Calculated properties

BiCrSe2 (R-3m, rhombohedral) was studied in HSE06, where its calculated bandgap energy equals 0.0 eV. Within HSE06, Lu on Hf's site next to Si on Hf's site in monoclinic HfO2 (P21/c) (remark: the host may rearrange around Lu_Hf–Si_Hf(+1)) is found to have a total magnetic moment in charge state +1 of 2 Bohr magnetons. AlGa3Se4 (C2, monoclinic) was studied in r2SCAN+D4, where its wavenumber of the lowest-lying optical phonon at the Brillouin zone centre (negative if imaginary) equals -96.28 1/cm, its mean electronic dielectric constant ε∞ equals 9.028 and its polarization-averaged long-wavelength refractive index equals 3.005. The (010) facet of La3Co2Ga3 (Cmcm, orthorhombic) was studied in r2SCAN, where its E_vac − EF equals 2.4 eV. Within r2SCAN with hybrid band edges, amorphous Be0.7Si0.3O1.3 on 4H-SiC (remark: a learned potential made the glass; this method failed a lab check: barrier for electrons) is found to have an electron injection barrier of 2.31 eV. A H dopant on a N site (HN) in a-Si2N2O (averaged over sites) was studied in HSE06 (remark: this method missed its lab check in oxides; a learned potential made the glass; only 3 of 6 sites gave a value), where its vertical trap level above the valence band edge for q = 0 → +1 equals 0.72 eV and its Ec − E_vert(0→+1) equals 3.98 eV. Within r2SCAN, a-B21.8Si7.5Al6P2.3O62.4 (remark: a learned potential made the glass) is found to have a static dielectric constant ε0 of 4.017. Within r2SCAN, WRe3Be8 (P3m1, trigonal) is found to have a mean atomic volume of 10 Å³ per atom. the fcc Au (111)/monoclinic YNbO4 (010) contact was studied in r2SCAN+rVV10 with HSE06 band edges (remark: this method failed a lab check: a barrier's change between two metals on one substrate), where its ΦBn equals 1.47 eV and its ΦBp equals 3.71 eV. VMoB3 (Amm2, orthorhombic) (Amm2 site ordering, fraction of unlike pairs = 39%) was studied in r2SCAN, where its mean atomic volume equals 9 Å³ per atom. AuAg4 (Immm, orthorhombic) was studied in EAM (force field) (remark: without LO-TO splitting), where its highest optical phonon frequency at Γ equals 166 1/cm. Within r2SCAN+rVV10, the (10-14) facet of Bi2Hg3O6 (R-3c, rhombohedral) (remark: perhaps lowered by a distortion) is found to have a specific surface energy of 0.4 J m-2. Within HSE06, a defect pair of a Ga vacancy defect and a N dopant on an O site (VGa–NO) in InGaZnO4 (P2/m, monoclinic) (atomically ordered alloy) (remark: the host may rearrange around N_O–v_Ga(+1); the host may rearrange around v_Ga(0); v_Ga can rearrange into a lower defect) is found to have an E_bind (positive if bound) for (N_{O}–Vac_{Ga})⁺¹ from N_{O}⁺¹ + Vac_{Ga}⁰ of 5.26 eV. Sr2NiAgN (P4/mmm, tetragonal) was studied in r2SCAN, where its N quadrupolar coupling constant CQ (absolute value) equals 0.706 MHz and its highest N NQR frequency equals 0.530 MHz. HfTiGe4 (Amm2, orthorhombic) ((001) in-plane biaxial strain of +2.4%, no out-of-plane cell relaxation) was studied in PBEsol (remark: without LO-TO splitting), where its highest optical phonon frequency at Γ equals 230 1/cm. Within r2SCAN, Ti6FeRh (I4/mmm) is found to have a reflectance dip wavelength of 460 nm and a reflectance at the local minimum of the reflection spectrum of 52 %. Within r2SCAN, Na2MoO3(SeO3) (P213, cubic) is found to have a gravimetric heat capacity at constant volume (298 K) of 0.604 kJ/(kg K). the orthorhombic AuSn4 (010)/rock-salt MgO (100) contact was studied in r2SCAN+rVV10 with HSE06 band edges (remark: this method failed a lab check: a barrier's change between two metals on one substrate), where its ΦBn equals 4.16 eV and its ΦBp equals 2.53 eV. the cubic FeCo (110)/cubic Sc2O3 (110) contact was studied in r2SCAN+rVV10 with HSE06 band edges (remark: this method failed a lab check: a barrier's change between two metals on one substrate), where its ΦBn equals 1.96 eV and its ΦBp equals 3.73 eV. Within r2SCAN, LiScPb2O6 (R3) is found to have a wavenumber of the lowest-lying optical phonon at the Brillouin zone centre (negative if imaginary) of 122.1 1/cm, a mean electronic dielectric constant ε∞ of 5.575 and a polarization-averaged long-wavelength refractive index of 2.361. Within r2SCAN, Ba2YZrO6 (Fm-3m, cubic) is found to have a Ba 5p PDOS per atom integrated over occupied states of 5.9, a barium 5p band centre (filled states only, Fermi level at zero) of -10.87 eV, an Y 4d PDOS per atom integrated over occupied states of 1.3, an yttrium 4d band centre (filled states only, Fermi level at zero) of -2.05 eV, a Zr 4d PDOS per atom integrated over occupied states of 1.8 and a zirconium 4d band centre (filled states only, Fermi level at zero) of -2.44 eV. Na2ZnGe2S6 (Cc, monoclinic) was studied in r2SCAN, where its elastic stiffness constant C11 equals 35.5 GPa, its elastic stiffness constant C12 equals 21.3 GPa, its elastic stiffness constant C13 equals 12.7 GPa, its elastic stiffness constant C22 equals 52.9 GPa, its elastic stiffness constant C23 equals 14.9 GPa and its elastic stiffness constant C33 equals 58.7 GPa. IrPTe (Pbca) was studied in r2SCAN, where its Ir-projected ⟨ωph⟩ equals 149 1/cm, its P-projected ⟨ωph⟩ equals 348 1/cm and its Te-projected ⟨ωph⟩ equals 164 1/cm. Hg3S2Se (P-4m2, tetragonal) (P-4m2 site ordering, fraction of unlike pairs = 44%) was studied in SG4, where its mean atomic volume equals 27 Å³ per atom.